Simulation summary

Bi6AsO12 [No. 148] was studied in r2SCAN meta-GGA, where its imaginary part of the interband dielectric function at 3 eV equals 0.50 and its imaginary part of the interband dielectric function at 5 eV equals 5.8.
Within HSE06 hybrid DFT, BeHgGeTe4 [I-4] is found to have a theoretical bandgap energy of 0.86 eV.
C10H12Br2CuN4O2 [No. 2] was studied in PBEsol+SOC, where its net magnetic moment μ equals 0.03 Bohr magnetons per atom.
Sn2Pb3S3Se2 [No. 107] was studied in HISS, where its theoretical bandgap energy equals 0.52 eV.